BaPb3Fe2Nb2O12 [Pmn21, #31] was studied in r²SCAN+U, where its volume of the conventional unit cell equals 528.4 Å³ and its number of formula units Z equals 2.